crystal, symmetry, case, method, remark, result
Ni2Co2MgY, "Imm2, No. 44", -, r2SCAN, -, mean energy for a set of vacant lattice sites 1.52 eV
Fe2Pt, P63/mmc, -, r2SCAN, -, formation enthalpy -0.13 eV atom⁻¹
gallium(III) telluride, "Cc, No. 9", Mn on the Ga site (MnGa), "r2SCAN+rVV10, against HSE06's band edges", -, "defect acceptor level above the valence band edge 0.07 eV; min(E_T − E_V, E_C − E_T) for the deepest defect level 0.07 eV"
SnInPd, "Cmmm, No. 65", -, r2SCAN+SOC, -, formation enthalpy -0.36 eV atom⁻¹
GaSiSe3, "P-31m, No. 162", -, r2SCAN+rVV10, -, exfoliation energy per unit area 17.0 meV/Å^2; E_exfoliation 59 meV/atom; exfoliation energy E_exf referenced to a more stable stacking sequence 17.9 meV/Å^2; ionization potential of the 2D sheet 6.12 eV
CuMgNaSe2, "P2/c, No. 13", -, LDA, -, computed lowest direct bandgap 1.950 eV
ZnNiBa2, "P6_3/mmc, No. 194", -, r2SCAN+rVV10, -, volume 34.9 A^3/atom
amorphous Si85Al15 oxynitride with 62% N, -, -, r2SCAN+rVV10, a learned potential made the glass, density ρ 2.802 g/cc; Young's modulus 173.709 GPa; average number of nearest neighbors per cation 4.017; avg. bond length 1.726 Å; formation energy per atom -1.726 eV atom⁻¹